- PdPt₄S₈ (R3̄m, #166), at T = 300 K: r2SCAN meta-GGA ω at 50% κ_ph accumulation (100 nm grains) 56 cm⁻¹, ω at 90% κ_ph accumulation (100 nm grains) 206 cm⁻¹
- Ba₄InSbO₈ (Cmmm, #65), at T = 300 K: r2SCAN meta-GGA ω at 50% κ_ph accumulation (100 nm grains) 63 cm⁻¹, ω at 90% κ_ph accumulation (100 nm grains) 262 cm⁻¹
- Sr₂GaAlSe₅ (Cmc2₁, #36), at T = 300 K: r2SCAN+rVV10 ω at 50% κ_ph accumulation (100 nm grains) 53 cm⁻¹, ω at 90% κ_ph accumulation (100 nm grains) 142 cm⁻¹
- KNbS₂ (P6₃/mmc, #194), at T = 600 K: r2SCAN meta-GGA ω at 50% κ_ph accumulation (100 nm grains) 104 cm⁻¹, ω at 90% κ_ph accumulation (100 nm grains) 177 cm⁻¹